{"compound": "Ru2Sn3", "space_group": "P-4c2", "method": "r²SCAN", "remark": "metallic, and in good metals electrons carry most of the heat", "bulk-to-shear modulus ratio": 2.19, "longitudinal speed of sound [km/s]": 4.82, "shear wave velocity [km/s]": 2.57, "mean acoustic wave velocity [km/s]": 2.87, "Debye temperature θ_D [K]": 319, "amorphous limit of the lattice thermal conductivity [W/(m K)]": 0.77}
{"compound": "V6IrSb", "space_group": "Pm-3", "method": "r²SCAN", "remark": "metallic, and in good metals electrons carry most of the heat", "bulk-to-shear modulus ratio": 2.22, "longitudinal speed of sound [km/s]": 6.13, "shear wave velocity [km/s]": 3.25, "mean acoustic wave velocity [km/s]": 3.63, "Debye temperature θ_D [K]": 447, "amorphous limit of the lattice thermal conductivity [W/(m K)]": 1.2}
{"compound": "VRh6Sb", "space_group": "P4/mmm", "method": "r²SCAN", "remark": "metallic, and in good metals electrons carry most of the heat", "bulk-to-shear modulus ratio": 1.96, "longitudinal speed of sound [km/s]": 6.00, "shear wave velocity [km/s]": 3.31, "mean acoustic wave velocity [km/s]": 3.69, "Debye temperature θ_D [K]": 453, "amorphous limit of the lattice thermal conductivity [W/(m K)]": 1.2}
{"compound": "HfZrTiNi3PdAs4", "space_group": "Pm", "method": "r²SCAN", "remark": "metallic, and in good metals electrons carry most of the heat", "bulk-to-shear modulus ratio": 2.06, "longitudinal speed of sound [km/s]": 5.28, "shear wave velocity [km/s]": 2.86, "mean acoustic wave velocity [km/s]": 3.19, "Debye temperature θ_D [K]": 378, "amorphous limit of the lattice thermal conductivity [W/(m K)]": 0.97}
{"compound": "Ag2NiF8", "space_group": "P21/c", "method": "r²SCAN+U", "bulk-to-shear modulus ratio": 1.89, "longitudinal speed of sound [km/s]": 3.59, "shear wave velocity [km/s]": 2.00, "mean acoustic wave velocity [km/s]": 2.23, "Debye temperature θ_D [K]": 281, "amorphous limit of the lattice thermal conductivity [W/(m K)]": 0.76}
{"compound": "Ca2VO4Cl", "space_group": "Pbcm", "method": "r²SCAN", "bulk-to-shear modulus ratio": 1.75, "longitudinal speed of sound [km/s]": 6.06, "shear wave velocity [km/s]": 3.45, "mean acoustic wave velocity [km/s]": 3.84, "Debye temperature θ_D [K]": 458, "amorphous limit of the lattice thermal conductivity [W/(m K)]": 1.2}
{"compound": "Ca8AsP5", "space_group": "I-4", "method": "r²SCAN", "remark": "metallic, and in good metals electrons carry most of the heat", "bulk-to-shear modulus ratio": 1.90, "longitudinal speed of sound [km/s]": 5.70, "shear wave velocity [km/s]": 3.17, "mean acoustic wave velocity [km/s]": 3.53, "Debye temperature θ_D [K]": 365, "amorphous limit of the lattice thermal conductivity [W/(m K)]": 0.81}
{"compound": "LaTi2Ga4", "space_group": "I4/mmm", "method": "r²SCAN", "remark": "metallic, and in good metals electrons carry most of the heat", "bulk-to-shear modulus ratio": 3.05, "longitudinal speed of sound [km/s]": 4.51, "shear wave velocity [km/s]": 2.15, "mean acoustic wave velocity [km/s]": 2.42, "Debye temperature θ_D [K]": 271, "amorphous limit of the lattice thermal conductivity [W/(m K)]": 0.69}
{"compound": "HfZr2Zn6", "space_group": "P6/mmm", "method": "r²SCAN", "remark": "metallic, and in good metals electrons carry most of the heat", "bulk-to-shear modulus ratio": 1.57, "longitudinal speed of sound [km/s]": 5.12, "shear wave velocity [km/s]": 3.01, "mean acoustic wave velocity [km/s]": 3.33, "Debye temperature θ_D [K]": 387, "amorphous limit of the lattice thermal conductivity [W/(m K)]": 0.94}
{"compound": "Na6Be8O11", "space_group": "P-1", "method": "r²SCAN", "bulk-to-shear modulus ratio": 1.92, "longitudinal speed of sound [km/s]": 7.11, "shear wave velocity [km/s]": 3.94, "mean acoustic wave velocity [km/s]": 4.39, "Debye temperature θ_D [K]": 601, "amorphous limit of the lattice thermal conductivity [W/(m K)]": 1.8}
{"compound": "BaAg2As2", "space_group": "P4/mmm", "method": "r²SCAN", "remark": "metallic, and in good metals electrons carry most of the heat", "bulk-to-shear modulus ratio": 2.89, "longitudinal speed of sound [km/s]": 3.53, "shear wave velocity [km/s]": 1.72, "mean acoustic wave velocity [km/s]": 1.93, "Debye temperature θ_D [K]": 200, "amorphous limit of the lattice thermal conductivity [W/(m K)]": 0.47}
{"compound": "AgTeSe4", "space_group": "P2/c", "method": "r²SCAN+rVV10", "remark": "metallic, and in good metals electrons carry most of the heat", "bulk-to-shear modulus ratio": 6.94, "longitudinal speed of sound [km/s]": 2.86, "shear wave velocity [km/s]": 1.00, "mean acoustic wave velocity [km/s]": 1.13, "Debye temperature θ_D [K]": 112, "amorphous limit of the lattice thermal conductivity [W/(m K)]": 0.30}
{"compound": "SrCaSi", "space_group": "Pnma", "method": "r²SCAN", "bulk-to-shear modulus ratio": 1.49, "longitudinal speed of sound [km/s]": 4.98, "shear wave velocity [km/s]": 2.96, "mean acoustic wave velocity [km/s]": 3.28, "Debye temperature θ_D [K]": 313, "amorphous limit of the lattice thermal conductivity [W/(m K)]": 0.62}
{"compound": "BaCa3Ni2", "space_group": "C2/m", "method": "r²SCAN+rVV10", "remark": "metallic, and in good metals electrons carry most of the heat", "bulk-to-shear modulus ratio": 1.63, "longitudinal speed of sound [km/s]": 3.23, "shear wave velocity [km/s]": 1.88, "mean acoustic wave velocity [km/s]": 2.08, "Debye temperature θ_D [K]": 196, "amorphous limit of the lattice thermal conductivity [W/(m K)]": 0.39}
{"compound": "AgIn3Se5", "space_group": "P1", "method": "r²SCAN+rVV10", "bulk-to-shear modulus ratio": 2.31, "longitudinal speed of sound [km/s]": 3.15, "shear wave velocity [km/s]": 1.65, "mean acoustic wave velocity [km/s]": 1.85, "Debye temperature θ_D [K]": 181, "amorphous limit of the lattice thermal conductivity [W/(m K)]": 0.39}
{"compound": "Ca3Al3TaSi2O14", "space_group": "P321", "method": "r²SCAN", "bulk-to-shear modulus ratio": 2.22, "longitudinal speed of sound [km/s]": 6.73, "shear wave velocity [km/s]": 3.57, "mean acoustic wave velocity [km/s]": 3.99, "Debye temperature θ_D [K]": 521, "amorphous limit of the lattice thermal conductivity [W/(m K)]": 1.5}
{"compound": "TaPd5Pt6", "space_group": "Immm", "method": "r²SCAN", "remark": "metallic, and in good metals electrons carry most of the heat", "bulk-to-shear modulus ratio": 3.13, "longitudinal speed of sound [km/s]": 4.41, "shear wave velocity [km/s]": 2.09, "mean acoustic wave velocity [km/s]": 2.35, "Debye temperature θ_D [K]": 282, "amorphous limit of the lattice thermal conductivity [W/(m K)]": 0.78}
{"compound": "SrSc2Si3O10", "space_group": "P21/m", "method": "r²SCAN", "bulk-to-shear modulus ratio": 2.01, "longitudinal speed of sound [km/s]": 7.32, "shear wave velocity [km/s]": 4.00, "mean acoustic wave velocity [km/s]": 4.46, "Debye temperature θ_D [K]": 579, "amorphous limit of the lattice thermal conductivity [W/(m K)]": 1.6}
{"compound": "ZrTi3As4", "space_group": "P3m1", "method": "r²SCAN", "remark": "metallic, and in good metals electrons carry most of the heat", "bulk-to-shear modulus ratio": 1.65, "longitudinal speed of sound [km/s]": 6.10, "shear wave velocity [km/s]": 3.53, "mean acoustic wave velocity [km/s]": 3.92, "Debye temperature θ_D [K]": 445, "amorphous limit of the lattice thermal conductivity [W/(m K)]": 1.1}
{"compound": "ZrIrPdZn", "space_group": "I-4m2", "method": "r²SCAN", "remark": "metallic, and in good metals electrons carry most of the heat", "bulk-to-shear modulus ratio": 2.80, "longitudinal speed of sound [km/s]": 4.82, "shear wave velocity [km/s]": 2.37, "mean acoustic wave velocity [km/s]": 2.66, "Debye temperature θ_D [K]": 316, "amorphous limit of the lattice thermal conductivity [W/(m K)]": 0.84}
{"compound": "Al5As3S3", "space_group": "Pmm2", "method": "r²SCAN", "bulk-to-shear modulus ratio": 1.74, "longitudinal speed of sound [km/s]": 5.53, "shear wave velocity [km/s]": 3.16, "mean acoustic wave velocity [km/s]": 3.51, "Debye temperature θ_D [K]": 368, "amorphous limit of the lattice thermal conductivity [W/(m K)]": 0.82}
{"compound": "Ba2Zn2P2O", "space_group": "C2/m", "method": "r²SCAN", "bulk-to-shear modulus ratio": 1.67, "longitudinal speed of sound [km/s]": 4.54, "shear wave velocity [km/s]": 2.62, "mean acoustic wave velocity [km/s]": 2.91, "Debye temperature θ_D [K]": 311, "amorphous limit of the lattice thermal conductivity [W/(m K)]": 0.70}
{"compound": "CuNbTe2", "space_group": "P21/m", "method": "r²SCAN", "remark": "metallic, and in good metals electrons carry most of the heat", "bulk-to-shear modulus ratio": 1.74, "longitudinal speed of sound [km/s]": 4.05, "shear wave velocity [km/s]": 2.31, "mean acoustic wave velocity [km/s]": 2.57, "Debye temperature θ_D [K]": 270, "amorphous limit of the lattice thermal conductivity [W/(m K)]": 0.60}
{"compound": "ZrAg2Zn3", "space_group": "P4/mmm", "method": "r²SCAN", "remark": "metallic, and in good metals electrons carry most of the heat", "bulk-to-shear modulus ratio": 2.97, "longitudinal speed of sound [km/s]": 4.29, "shear wave velocity [km/s]": 2.07, "mean acoustic wave velocity [km/s]": 2.32, "Debye temperature θ_D [K]": 272, "amorphous limit of the lattice thermal conductivity [W/(m K)]": 0.72}
{"compound": "Y4Ni3MnO12", "space_group": "P-1", "method": "r²SCAN+U", "bulk-to-shear modulus ratio": 2.12, "longitudinal speed of sound [km/s]": 7.22, "shear wave velocity [km/s]": 3.88, "mean acoustic wave velocity [km/s]": 4.34, "Debye temperature θ_D [K]": 585, "amorphous limit of the lattice thermal conductivity [W/(m K)]": 1.7}
{"compound": "CaMnRhP2", "space_group": "I-4m2", "method": "r²SCAN", "remark": "metallic, and in good metals electrons carry most of the heat", "bulk-to-shear modulus ratio": 1.62, "longitudinal speed of sound [km/s]": 5.99, "shear wave velocity [km/s]": 3.49, "mean acoustic wave velocity [km/s]": 3.87, "Debye temperature θ_D [K]": 458, "amorphous limit of the lattice thermal conductivity [W/(m K)]": 1.1}
{"compound": "K2NaGaP2", "space_group": "Ibam", "method": "r²SCAN+rVV10", "bulk-to-shear modulus ratio": 1.61, "longitudinal speed of sound [km/s]": 4.50, "shear wave velocity [km/s]": 2.62, "mean acoustic wave velocity [km/s]": 2.91, "Debye temperature θ_D [K]": 296, "amorphous limit of the lattice thermal conductivity [W/(m K)]": 0.64}
{"compound": "CeRh2P2", "space_group": "P4/nmm", "method": "r²SCAN", "remark": "metallic, and in good metals electrons carry most of the heat", "bulk-to-shear modulus ratio": 2.26, "longitudinal speed of sound [km/s]": 5.59, "shear wave velocity [km/s]": 2.95, "mean acoustic wave velocity [km/s]": 3.30, "Debye temperature θ_D [K]": 386, "amorphous limit of the lattice thermal conductivity [W/(m K)]": 0.99}
{"compound": "ZrPt6Zn", "space_group": "P4/mmm", "method": "r²SCAN", "remark": "metallic, and in good metals electrons carry most of the heat", "bulk-to-shear modulus ratio": 2.69, "longitudinal speed of sound [km/s]": 4.46, "shear wave velocity [km/s]": 2.23, "mean acoustic wave velocity [km/s]": 2.50, "Debye temperature θ_D [K]": 298, "amorphous limit of the lattice thermal conductivity [W/(m K)]": 0.80}
{"compound": "Cs2Au2ZrTe4", "space_group": "C222", "method": "r²SCAN+rVV10", "bulk-to-shear modulus ratio": 1.79, "longitudinal speed of sound [km/s]": 2.66, "shear wave velocity [km/s]": 1.50, "mean acoustic wave velocity [km/s]": 1.67, "Debye temperature θ_D [K]": 152, "amorphous limit of the lattice thermal conductivity [W/(m K)]": 0.30}
{"compound": "Y6Ge3SeS2", "space_group": "C2/m", "method": "r²SCAN", "remark": "metallic, and in good metals electrons carry most of the heat", "bulk-to-shear modulus ratio": 1.53, "longitudinal speed of sound [km/s]": 5.16, "shear wave velocity [km/s]": 3.05, "mean acoustic wave velocity [km/s]": 3.38, "Debye temperature θ_D [K]": 348, "amorphous limit of the lattice thermal conductivity [W/(m K)]": 0.75}
{"compound": "Ba2VSe3F2", "space_group": "Pnma", "method": "r²SCAN", "bulk-to-shear modulus ratio": 2.07, "longitudinal speed of sound [km/s]": 3.68, "shear wave velocity [km/s]": 2.00, "mean acoustic wave velocity [km/s]": 2.23, "Debye temperature θ_D [K]": 227, "amorphous limit of the lattice thermal conductivity [W/(m K)]": 0.50}